Computed values

crystal & space group & system & theory & remark & result & observed \\
\hline
MgZnSi$_{2}$As$_{4}$ & I$\bar{4}$ & - & r²SCAN & signs depend on the cell's orientation & Pockels coefficient r$_{63}$ -2.86 pm/V; Pockels coefficient r$_{41}$ -2.66 pm/V; Pockels coefficient r$_{13}$ -0.04 pm/V; Pockels coefficient r$_{51}$ -0.01 pm/V & - \\
CeN & Fm$\bar{3}$m & - & GGA-PBE & - & cell parameter a 5.053 angstrom & a = 5.01 Å (NaCl type, structure type probable) \\
RaPdCl5 & Immm & - & r2SCAN+rVV10 & - & NN Pd–Cl separation 2.32 angstrom; NN Ra–Cl separation 3.34 angstrom & - \\
La0.1Y0.9NbO4 & C2/c & random alloy & HSE & - & band gap from the valence band maximum to the conduction band edge near k = (0.11, 0.01, 0.38) 5.26 eV; band gap from the valence band maximum to the conduction band edge near k = (0.01, 0, 0.31) 5.35 eV; band gap from the valence band maximum to the conduction band edge near k = (0.8, 0, −0.34) 5.50 eV; band gap from the valence band maximum to the conduction band edge near k = (0.24, 1, −0.33) 5.64 eV & - \\